Calculated properties

| compound | space group | functional | result |
|---|---|---|---|
| ScGaO₃ | No. 155 | r²SCAN | unit cell volume (hexagonal axes, 30 atoms) 320.0 Å³ |
| alpha-SnSe | No. 62 | rev-vdW-DF2 | cell volume (8 atoms) 218.8 Å³ |
| InGa5Al2P6Sb2 | Pm | AM05 | unit cell volume 372.9 Å³; number of formula units Z 1 |
| Ni₃Al₄ | No. 12 | GGA-PBE | volume of the conventional unit cell 202.5 Å³; number of formula units Z 2 |
| Ag₂HfI₂Cl₄ | No. 13 | r2SCAN+rVV10 | unit cell volume 533.9 Å³; number of formula units Z 2 |
| SrThSc₂IrGeN | No. 129 | r²SCAN | cell volume 297.8 Å³; number of atoms in the cell 14 |
| NbRh | No. 123 | r2SCAN+rVV10 | cell volume V 31.04 Å³; number of atoms in the cell 2 |
| KBO2 | I-42d | SOGGA | unit cell volume (Z = 4) 159.4 Å³ |
| TiV₃ | No. 129 | GGA-PBEsol | unit cell volume 110.8 Å³; number of formula units Z 2 |
| Mg3InN3 | P4/mmm | r²SCAN | cell volume (7 atoms) 87.41 Å³ |
| diamond cubic Si | - | SevenNet-0 (machine-learned potential) | unit-cell volume 163.1 Å³; number of atoms in the cell 8 |
| Ba16YZr7O32 | P4/mmm | r2SCAN0 | cell volume V 945.8 Å³; number of atoms in the cell 56 |
| C15 CaAl₂ | - | r2SCAN, at 300 K with vibrations | volume of the unit cell 517.4 Å³; number of formula units Z 8; volume per atom 21.56 Å³ |
| FeS | No. 194 | revTPSS | volume of the conventional unit cell (4 atoms) 47.99 Å³; volume per atom 12.00 Å³ |
| Ag₃Fe₅O₉ | No. 8 | r²SCAN | volume of the conventional unit cell (Z = 2) 413.4 Å³; volume per atom 12.16 Å³ |
| MgCdSe₂ | No. 160 | r²SCAN | unit cell volume (hexagonal axes) 330.5 Å³; number of formula units Z 3 |
| Li₃Cr₂(AsO₄)₃ | No. 230 | r2SCAN+U | unit cell volume 1702 Å³; number of formula units Z 8 |
| Ag₄Cu₅ | No. 139 | r²SCAN | unit cell volume (Z = 2) 253.7 Å³; volume per atom 14.09 Å³ |
| TaSi3C2Ge2 | P3m1 | r²SCAN | cell volume (8 atoms) 128.4 Å³; volume per atom 16.04 Å³ |
| SnSi₃Ge₄ | No. 115 | GGA-PBEsol | unit cell volume 183.2 Å³; number of atoms in the cell 8; volume per atom 22.90 Å³ |
| La₃LuAg₄O₄ | No. 107 | MACE-MPA-0 (machine-learned potential) | unit cell volume (Z = 2) 489.9 Å³ |
| Mg13Pt2 | P-1 | r²SCAN | conventional cell volume 317.1 Å³; number of atoms in the cell 15 |
| Pb4SeSTe2 | P4/mmm | PET-OMAD-S (machine-learned potential) | unit cell volume 244.4 Å³; number of formula units Z 1; volume per atom 30.55 Å³ |
| LiFe2SiP | I4mm | vdW-DF2 | unit-cell volume (10 atoms) 140.6 Å³ |
| Ti₁₂Sn₃Bi | No. 47 | r²SCAN | unit cell volume (16 atoms) 294.7 Å³ |
| Ti₃S₂Te₄ | No. 156 | r2SCAN+D3(BJ) | unit cell volume 220.9 Å³; number of atoms in the cell 9 |
| VNi₂Zn₃ | No. 123 | r²SCAN | cell volume V 73.08 Å³; number of formula units Z 1 |
| TiV6Mn2 | C2/m | GGA-PBEsol | conventional cell volume (18 atoms) 225.7 Å³; volume per atom 12.54 Å³ |
| Ca2Fe2TaN5 | Cmc21 | r²SCAN | volume of the conventional unit cell (40 atoms) 552.4 Å³ |
| Ba₃Cr₂S₆ | No. 139 | r²SCAN | volume of the conventional unit cell 557.7 Å³; number of atoms in the cell 22; volume per atom 25.35 Å³ |
| Bi₂SeS₂ | No. 62 | r2SCAN+rVV10 | unit cell volume 532.4 Å³; number of formula units Z 4 |
| HfZrAsP | No. 187 | r²SCAN | unit cell volume 152.7 Å³; number of atoms in the cell 8 |